DFT results

Q: What does r2SCAN+rVV10 with HSE06 band edges give for the trirutile magnesium bismuthate (110)/silica(100) [P4_12_12] interface?
A: The valence band step from SiO2 to Bi2MgO6 is 0.176 eV and the conduction band step from SiO2 to Bi2MgO6 is -6.31 eV.

Q: What does r2SCAN+rVV10 with HSE06 band edges give for F-43m ScAuSn(110) on Pnma Sb2S3(100)?
A: The valence band step from Sb2S3 to ScAuSn is 0.986 eV and the conduction band step from Sb2S3 to ScAuSn is -0.644 eV.

Task: estimate the r2SCAN+rVV10 with HSE06 band edges result for the silica(100) [P4_12_12]/hexagonal cadmium selenide (11-20) interface.
Answer: valence band step from CdSe to SiO2 -3.30 eV and conduction band step from CdSe to SiO2 2.80 eV

Q: What does r2SCAN+rVV10 with HSE06 band edges give for the rock-salt lithium fluoride (100)/tetragonal BaZrN2(001) interface?
A: The valence band step from BaZrN2 to LiF is -5.23 eV and the conduction band step from BaZrN2 to LiF is 4.64 eV.